{"formula": "LaNi2PtB", "sg": "Imma", "xc": "DFT-r2SCAN", "magnetic moment [μB/formula unit]": 0.00}